{"formula": "AlB2", "sg": "P6/mmm", "experiment": "density = 3.19 g/cm³ (hexagonal, X-ray)", "xc": "r²SCAN", "energy above the hull (EAH) [meV/atom]": 18, "atomization energy per atom [eV atom⁻¹]": 5.37, "density of states at the Fermi level [per eV per atom]": 0.12, "bare electronic specific heat coefficient γ [mJ/(mol K²)]": 0.81, "density [g/cm³]": 3.18}
{"formula": "orthorhombic In3AgPd2YLa2", "sg": "No. 38", "xc": "r²SCAN", "energy above the hull (EAH) [meV/atom]": 18, "atomization energy per atom [eV atom⁻¹]": 4.12, "density of states at the Fermi level [per eV per atom]": 0.58, "bare electronic specific heat coefficient γ [mJ/(mol K²)]": 12.33, "density [g/cm³]": 7.96}
{"formula": "orthorhombic AlHf4N2", "sg": "No. 63", "xc": "r²SCAN", "energy above the hull (EAH) [meV/atom]": 71, "atomization energy per atom [eV atom⁻¹]": 6.74, "density of states at the Fermi level [per eV per atom]": 0.35, "bare electronic specific heat coefficient γ [mJ/(mol K²)]": 5.81, "density [g/cm³]": 12.07, "energy of formation including the spin-orbit interaction [eV atom⁻¹]": -1.229}
{"formula": "tetragonal Al2Ti2Mg", "sg": "No. 127", "xc": "r²SCAN", "energy above the hull (EAH) [meV/atom]": 158, "atomization energy per atom [eV atom⁻¹]": 3.85, "density of states at the Fermi level [per eV per atom]": 0.86, "bare electronic specific heat coefficient γ [mJ/(mol K²)]": 10.10, "density [g/cm³]": 3.28}
{"formula": "monoclinic TiEu2F8", "sg": "No. 12", "xc": "r²SCAN", "energy above the hull (EAH) [meV/atom]": 0.0, "atomization energy per atom [eV atom⁻¹]": 5.48, "density of states at the Fermi level [per eV per atom]": 0.90, "bare electronic specific heat coefficient γ [mJ/(mol K²)]": 23.4, "density [g/cm³]": 5.20}
{"formula": "Ti8NiAu3", "sg": "P4/mmm", "xc": "r²SCAN", "energy above the hull (EAH) [meV/atom]": 61, "atomization energy per atom [eV atom⁻¹]": 4.71, "density of states at the Fermi level [per eV per atom]": 0.49, "bare electronic specific heat coefficient γ [mJ/(mol K²)]": 13.8, "density [g/cm³]": 8.74, "energy of formation including the spin-orbit interaction [eV atom⁻¹]": -0.364}
{"formula": "tetragonal Ga2AuNiTe4", "sg": "No. 82", "xc": "r²SCAN+rVV10", "energy above the hull (EAH) [meV/atom]": 90, "atomization energy per atom [eV atom⁻¹]": 3.31, "density of states at the Fermi level [per eV per atom]": 0.21, "bare electronic specific heat coefficient γ [mJ/(mol K²)]": 3.84, "density [g/cm³]": 6.76, "energy of formation including the spin-orbit interaction [eV atom⁻¹]": -0.203}
{"formula": "tetragonal Co4ZrGe6", "sg": "No. 121", "xc": "r²SCAN", "energy above the hull (EAH) [meV/atom]": 66, "atomization energy per atom [eV atom⁻¹]": 4.54, "density of states at the Fermi level [per eV per atom]": 0.44, "bare electronic specific heat coefficient γ [mJ/(mol K²)]": 11.4, "density [g/cm³]": 7.85}